DFT results

1. Pb3Sn2S2Se3 (space group R3m): HSE unit cell volume (hexagonal axes) 821.8 Å³, number of formula units Z 3